Calculated properties

[PBEsol] AuMnS2 (R-3m): unit cell volume (hexagonal axes, Z = 3) = 197.6 Å³, volume per atom = 16.46 Å³
[PET-OMAD-S+D3(BJ) (machine-learned potential)] CsRbSe (P4/nmm): unit cell volume = 754.2 Å³, number of atoms in the cell = 18
[r2SCAN+U] FeGa2(PO4)3 (C2): unit cell volume = 473.0 Å³, number of formula units Z = 2
[PBEsol] PbZrO3 (I4/m): unit cell volume = 677.0 Å³, number of atoms in the cell = 40
[PBEsol] Ca3Mg3Ag2Au4 (Cm): unit cell volume (Z = 2) = 515.1 Å³
[r2SCAN+rVV10] In2Te (P-3m1): unit cell volume = 207.2 Å³, number of atoms in the cell = 6, volume per atom = 34.54 Å³
[PBE] sphalerite-type CdSe: unit cell volume = 238.5 Å³, number of atoms in the cell = 8
[SCAN+rVV10] Mo3PtS7Te (P3m1): unit cell volume = 230.6 Å³, number of formula units Z = 1
[r2SCAN-L] Ra2YMoO6 (Fm-3m): unit cell volume (40 atoms) = 610.3 Å³
[r2SCAN] HfTa2 (Fd-3m): unit cell volume (24 atoms) = 475.9 Å³
[r2SCAN] Sr2Mg11Cd6 (R-3m): unit cell volume (hexagonal axes, Z = 3) = 1383 Å³
[r2SCANh] Al6C3N2 (R-3m): unit cell volume (hexagonal axes) = 367.6 Å³, number of atoms in the cell = 33
[HSE06] Sc2Rh4InAl (P4/mmm): unit cell volume = 123.7 Å³, number of formula units Z = 1
[r2SCAN+U] Cr2P3O10 (P21/m): unit cell volume = 345.9 Å³, number of formula units Z = 2, volume per atom = 11.53 Å³
[HSE06] Ca2HfZrP4 (P2/m): unit cell volume = 168.3 Å³, number of formula units Z = 1
[r2SCAN] wurtzite LiI: unit cell volume (4 atoms) = 133.3 Å³